DFT results

Within r2SCAN+rVV10 shifted to the HSE06 gap, C2H5CuO4P in P21/c is found to have a direct optical absorption onset E_onset at 1 μm⁻¹ of 4.27 eV, a calculated absorption threshold measured from the band-gap energy of 0.06 eV, a direct optical absorption onset E_onset at 10 μm⁻¹ of 4.84 eV, a direct absorption coefficient at 589 nm of 0.00 per μm and a photovoltaic efficiency limit of a 0.5 μm film from direct optical transitions of 0.0 %. Within r2SCAN+rVV10 shifted to the HSE06 gap, Gd(NO3)3·6H2O in P-1 is found to have a direct optical absorption onset E_onset at 1 μm⁻¹ of 5.87 eV, a calculated absorption threshold measured from the band-gap energy of 0.47 eV, a direct optical absorption onset E_onset at 10 μm⁻¹ of 6.53 eV, a direct absorption coefficient at 589 nm of 0.00 per μm and a photovoltaic efficiency limit of a 0.5 μm film from direct optical transitions of 0.0 %. Within r2SCAN+U shifted to the HSE06 gap, ZnNiPdF6 in P-31c is found to have a direct optical absorption onset E_onset at 1 μm⁻¹ of 4.29 eV, a calculated absorption threshold measured from the band-gap energy of 0.60 eV, a direct optical absorption onset E_onset at 10 μm⁻¹ of 5.23 eV, a direct absorption coefficient at 589 nm of 0.00 per μm and a photovoltaic efficiency limit of a 0.5 μm film from direct optical transitions of 0.0 %. Within r2SCAN+U shifted to the HSE06 gap, Li3Mo(PO4)2 in C2/m is found to have a direct optical absorption onset E_onset at 1 μm⁻¹ of 4.27 eV, a calculated absorption threshold measured from the band-gap energy of 0.24 eV, a direct optical absorption onset E_onset at 10 μm⁻¹ of 4.40 eV, a direct absorption coefficient at 589 nm of 0.00 per μm and a photovoltaic efficiency limit of a 0.5 μm film from direct optical transitions of 0.0 %. Within r2SCAN shifted to the HSE06 gap+SOC, Tl2HgSiF6 in C2/m is found to have a direct optical absorption onset E_onset at 1 μm⁻¹ of 3.91 eV, a calculated absorption threshold measured from the band-gap energy of 0.77 eV, a direct optical absorption onset E_onset at 10 μm⁻¹ of 3.94 eV, a direct absorption coefficient at 589 nm of 0.00 per μm and a photovoltaic efficiency limit of a 0.5 μm film from direct optical transitions of 0.1 %. Within r2SCAN+U+rVV10 shifted to the HSE06 gap, Li2CoI4 in I-42m is found to have a direct optical absorption onset E_onset at 1 μm⁻¹ of 3.51 eV, a calculated absorption threshold measured from the band-gap energy of 0.12 eV, a direct optical absorption onset E_onset at 10 μm⁻¹ of 3.69 eV, a direct absorption coefficient at 589 nm of 0.00 per μm and a photovoltaic efficiency limit of a 0.5 μm film from direct optical transitions of 1.2 %. Within r2SCAN+rVV10 shifted to the HSE06 gap, BaAc2MnS5 in I4/mcm is found to have a direct optical absorption onset E_onset at 1 μm⁻¹ of 2.89 eV, a calculated absorption threshold measured from the band-gap energy of 0.27 eV, a direct optical absorption onset E_onset at 10 μm⁻¹ of 3.50 eV, a direct absorption coefficient at 589 nm of 0.00 per μm and a photovoltaic efficiency limit of a 0.5 μm film from direct optical transitions of 5.6 %. Within r2SCAN+U shifted to the HSE06 gap, Sr3Mn2ZrO9 in P-3m1 is found to have a direct optical absorption onset E_onset at 1 μm⁻¹ of 3.47 eV, a calculated absorption threshold measured from the band-gap energy of 0.34 eV, a direct optical absorption onset E_onset at 10 μm⁻¹ of 3.74 eV, a direct absorption coefficient at 589 nm of 0.00 per μm and a photovoltaic efficiency limit of a 0.5 μm film from direct optical transitions of 1.4 %. Within r2SCAN+rVV10 shifted to the HSE06 gap, C10H8N4S in P3221 is found to have a direct optical absorption onset E_onset at 1 μm⁻¹ of 4.87 eV, a calculated absorption threshold measured from the band-gap energy of 0.03 eV, a direct optical absorption onset E_onset at 10 μm⁻¹ of 5.04 eV, a direct absorption coefficient at 589 nm of 0.00 per μm and a photovoltaic efficiency limit of a 0.5 μm film from direct optical transitions of 0.0 %. MgBe2Se3 in Cc was studied in r2SCAN shifted to the HSE06 gap, where its direct optical absorption onset E_onset at 1 μm⁻¹ equals 4.47 eV, its calculated absorption threshold measured from the band-gap energy equals 0.92 eV, its direct optical absorption onset E_onset at 10 μm⁻¹ equals 5.02 eV, its direct absorption coefficient at 589 nm equals 0.00 per μm and its photovoltaic efficiency limit of a 0.5 μm film from direct optical transitions equals 0.0 %. Within r2SCAN+rVV10 shifted to the HSE06 gap, K3Cu3Ta2Se8 in C2/c is found to have a direct optical absorption onset E_onset at 1 μm⁻¹ of 2.91 eV, a calculated absorption threshold measured from the band-gap energy of 0.20 eV, a direct optical absorption onset E_onset at 10 μm⁻¹ of 3.05 eV, a direct absorption coefficient at 589 nm of 0.00 per μm and a photovoltaic efficiency limit of a 0.5 μm film from direct optical transitions of 5.5 %. Within r2SCAN+U shifted to the HSE06 gap, Fe2GeO5 in P-1 is found to have a direct optical absorption onset E_onset at 1 μm⁻¹ of 3.33 eV, a calculated absorption threshold measured from the band-gap energy of 0.38 eV, a direct optical absorption onset E_onset at 10 μm⁻¹ of 3.93 eV, a direct absorption coefficient at 589 nm of 0.00 per μm and a photovoltaic efficiency limit of a 0.5 μm film from direct optical transitions of 1.9 %. HgIBr in Cmc21 was studied in r2SCAN+rVV10 shifted to the HSE06 gap, where its direct optical absorption onset E_onset at 1 μm⁻¹ equals 3.15 eV, its calculated absorption threshold measured from the band-gap energy equals 0.19 eV, its direct optical absorption onset E_onset at 10 μm⁻¹ equals 3.62 eV, its direct absorption coefficient at 589 nm equals 0.00 per μm and its photovoltaic efficiency limit of a 0.5 μm film from direct optical transitions equals 3.2 %. Bi6MgO4(PO4)4 in P-1 was studied in r2SCAN shifted to the HSE06 gap+SOC, where its direct optical absorption onset E_onset at 1 μm⁻¹ equals 4.39 eV, its calculated absorption threshold measured from the band-gap energy equals 0.12 eV, its direct optical absorption onset E_onset at 10 μm⁻¹ equals 4.69 eV, its direct absorption coefficient at 589 nm equals 0.00 per μm and its photovoltaic efficiency limit of a 0.5 μm film from direct optical transitions equals 0.0 %. Within r2SCAN shifted to the HSE06 gap+SOC, Ra2PoF8 in Imm2 is found to have a direct optical absorption onset E_onset at 1 μm⁻¹ of 5.28 eV, a calculated absorption threshold measured from the band-gap energy of 0.05 eV, a direct optical absorption onset E_onset at 10 μm⁻¹ of 5.37 eV, a direct absorption coefficient at 589 nm of 0.00 per μm and a photovoltaic efficiency limit of a 0.5 μm film from direct optical transitions of 0.0 %. BaZnVF7 in P21/c was studied in r2SCAN+U shifted to the HSE06 gap, where its direct optical absorption onset E_onset at 1 μm⁻¹ equals 5.59 eV, its calculated absorption threshold measured from the band-gap energy equals 1.98 eV, its direct optical absorption onset E_onset at 10 μm⁻¹ equals 7.68 eV, its direct absorption coefficient at 589 nm equals 0.00 per μm and its photovoltaic efficiency limit of a 0.5 μm film from direct optical transitions equals 0.2 %.